DFT results

With r2SCAN, we obtain for Zn<sub>2</sub>OSe [I-42d, tetragonal] a largest electro-optic tensor element r<sub>ij</sub> of 1.36 pm/V, a maximum n³r of 20.3 pm/V and a largest n³r divided by the dielectric constant along the field of 1.81 pm/V.
With r2SCAN, we obtain for Nb9O21(PO4) [C2] a spontaneous polarisation of 4.1 μC/cm2, a ferroelectric switching barrier (upper bound) of 0.6 meV atom⁻¹, a polar well depth ΔE per atom (upper bound) of 0.6 meV atom⁻¹, an intrinsic coercive field E<sub>c</sub> (upper bound) of 2.6 MV/cm and an energy difference ΔE (non-polar reference minus polar structure) of 0.6 meV atom⁻¹.
Calculations on holes in Rb3SiF7 [P4/mbm] with r2SCAN + spin-orbit coupling (remark: The holes are so heavy that they may hop rather than move in bands, which the calculation assumes) yield a thermopower S with 1e+18 carriers/cm³ at 900 K of 876 uV/K, a thermopower S with 1e+19 carriers/cm³ at 900 K of 678 uV/K, a thermopower S with 1e+20 carriers/cm³ at 900 K of 479 uV/K and a thermopower S with 1e+21 carriers/cm³ at 900 K of 278 uV/K.
Calculations on Li5CmO5 [C2/m] with r2SCAN yield a volume per atom of 10.9 Å^3/atom.
Calculations on Li<sub>2</sub>Ta<sub>4</sub>O<sub>11</sub> [R-3c, rhombohedral] with r2SCAN yield a mean Li on-site force constant of 33 N/m, a mean Ta on-site force constant of 500 N/m and a mean O on-site force constant of 244 N/m.
Calculations on Rb2BeSiO4 [Fddd] with r2SCAN yield a hole eff. mass (a direction) of 1.8 m0 and a hole effective mass along [010] of 8.9 m0.
Calculations on CrTeS [F-43m, cubic] (300 K) with r2SCAN yield a median mean free path Λ of thermal energy carriers of 17 nm, a median velocity of the phonons responsible for heat conduction of 1.4 km s⁻¹ and a τ<sub>median</sub> of heat-conducting phonons of 11 ps.
With r2SCAN with HSE06's shift, we obtain for amorphous Sb40Si22Se38 (remark: a learned potential made the glass; this method failed a lab check: Tauc gap, between like materials) a computed E<sub>g</sub> (Tauc) of 0.766 eV.
With r2SCAN+rVV10 shifted to the HSE06 gap, we obtain for C<sub>5</sub>H<sub>6</sub>CoO<sub>4</sub> [P2/c, monoclinic] a principal refractive index at 589 nm (38° from a) of 1.57, a real part of the refractive index for E ∥ b at 589 nm of 1.63 and an index of refraction at 589 nm for light polarized 37° from the c-axis of 1.66.
With r2SCAN+U+rVV10, we obtain for TlFeI3 [Pnma] an average atomic basin volume of thallium from Bader analysis of 31.2 Å^3, an average atomic basin volume of iron from Bader analysis of 13.5 Å^3 and an average atomic basin volume of iodine from Bader analysis of 41.3 Å^3.
Calculations on Hf-Sc-Si-Al-O-N glass (cation ratio Hf:Sc:Si:Al = 58:23:14:5, N/(N+O) = 0.5) with r2SCAN+rVV10 (remark: a learned potential made the glass) yield a c<sub>v</sub> (harmonic, 100 K) of 0.126 J g⁻¹ K⁻¹, a c<sub>v</sub> (harmonic, 150 K) of 0.191 J g⁻¹ K⁻¹, a c<sub>v</sub> (harmonic, 200 K) of 0.244 J g⁻¹ K⁻¹, a c<sub>v</sub> (harmonic, 250 K) of 0.285 J g⁻¹ K⁻¹, a c<sub>v</sub> (harmonic, 300 K) of 0.317 J g⁻¹ K⁻¹ and a c<sub>v</sub> (harmonic, 400 K) of 0.358 J g⁻¹ K⁻¹.
With r2SCAN, we obtain for Na2ScTiSe4 [P2/m] a formation energy of -1.61 eV/atom.
Calculations on Ti<sub>6</sub>Zn<sub>7</sub> [R-3m, rhombohedral] with r2SCAN (remark: the magnetic order is undecided) yield a largest site-resolved magnetic moment of 1.11 Bohr magnetons, a spontaneous magnetization of 0.00 T, an absolute spin polarisation at the Fermi level of 0.00 % and an energy by which FM order is favored over the best competing order of -3 meV per magnetic atom.
With r2SCAN+U, we obtain for Mn<sub>3</sub>O<sub>4</sub> [I4<sub>1</sub>/amd, tetragonal] (600 K) a κ<sub>lat</sub> (a axis) of 7.6 W/m-K, a lattice thermal conductivity along the b axis of 7.6 W/m-K and a c-axis lattice thermal conductivity of 4.0 W/m-K.
Calculations on CuPtSe<sub>4</sub> [C2/m, monoclinic] with r2SCAN+rVV10 yield a 3d-projected electron count per Cu site in the occupied bands of 9.5, a Cu 3d-band center vs. E<sub>F</sub> (occupied states) of -3.29 eV, a 5d-projected electron count per Pt site in the occupied bands of 8.4, a Pt 5d-band center vs. E<sub>F</sub> (occupied states) of -4.22 eV, a 4p-projected electron count per Se site in the occupied bands of 4.3 and a Se 4p-band center vs. E<sub>F</sub> (occupied states) of -3.69 eV.
Calculations on In2GaPBi2 [I-4m2] (+3.6% shear strain between [001] and [110]) with PBEsol yield a computed bandgap of 0.00 eV.
With r2SCAN, we obtain for a hole trapped by its own lattice distortion in rutile MgF<sub>2</sub> a self-trapping energy E<sub>ST</sub> of 1.42 eV, an energy level above the valence band maximum of 3.50 eV, a lattice distortion energy of 2.08 eV and a barrier height for site-to-site hopping of 0.06 eV.
With r2SCAN, we obtain for Zr<sub>2</sub>Ru<sub>5</sub>InB<sub>2</sub> [P4/mbm, tetragonal] an unscreened Drude plasma frequency ħω_p of 3.31 eV, a minimum principal-axis bare plasma energy ħω_p,min of 2.60 eV, a lowest bulk plasmon energy of 14.05 eV, an absorptance averaged over the solar spectrum in the opaque limit of 48 %, a VLT (10 nm film) of 22 % and a bandwidth of hyperbolic dispersion of 0.00 eV.
Calculations on ZrNb4Mo [C2/m] with r2SCAN yield an average atomic basin volume of zirconium from Bader analysis of 15.2 Å^3, an average atomic basin volume of niobium from Bader analysis of 18.4 Å^3 and an average atomic basin volume of molybdenum from Bader analysis of 20.7 Å^3.
With r2SCAN, we obtain for the 99Ru Mössbauer spectrum of Sr2Ru2Ga2C [C2/m] an isomer shift (IS) at the Ru site relative to Ru metal of -0.17 mm/s, a Ru Mössbauer quadrupole coupling constant e²qQ of 0.43 mm/s, a V<sub>zz</sub> at the Ru nucleus of 5.58 ×10²¹ V/m² and an asymmetry parameter η of the Ru EFG tensor of 0.29.
Calculations on Cs2CoSiO4 [Cmc21] with r2SCAN+U yield a compression modulus of 39 GPa.
Calculations on Ga4V2O9 [P-3c1] (at 300 K) with r2SCAN+U yield a 50% thermal conductivity accumulation frequency at 100 nm grain size of 99 cm^-1 and a 90% thermal conductivity accumulation frequency at 100 nm grain size of 232 cm^-1.
With r2SCAN, we obtain for HfS2 [Fd-3m] an electron density-of-states effective mass of 0.57 m0, an effective density of states in the conduction band at 300 K of 1.1e+19 cm⁻³, an energy offset of the second conduction band from the first of 0.00 eV, an effective hole mass of 0.94 m0, a hole DOS mass m<sub>dh</sub> of 2.1 m0 and an effective density of states in the valence band at 300 K of 7.9e+19 cm⁻³.
Calculations on Cs4BeAs2 [R-3m] with r2SCAN+D3(BJ)-ATM yield a static k value of 8.4.